{"formula": "As3NSn2Zn2", "sg": "C2", "xc": "r2SCAN with spin–orbit coupling", "remark": "The undoped crystal's own electrons and holes change the coefficient by 10 μV/K or more up to 10¹⁹ per cm³ at 300 K, up to 10²⁰ at 600 K and up to 10²⁰ at 900 K, and the second set's often at heavier doping and lower temperature too. Those values, of which some even have their sign reversed, hang on the gap, and on giving electrons and holes the same relaxation time. r2SCAN usually makes a gap too narrow. HSE06 gives these bands a gap of 0.27 eV", "undoped conductivity over relaxation time (300 K) [×10¹⁸ per Ω m s]": 0.58, "undoped conductivity over relaxation time (600 K) [×10¹⁸ per Ω m s]": 1.7, "undoped conductivity over relaxation time (900 K) [×10¹⁸ per Ω m s]": 3.2}
{"formula": "C14H17N5OS2Zn", "sg": "P-1", "xc": "r2SCAN+rVV10", "formation energy [eV/atom]": -0.09}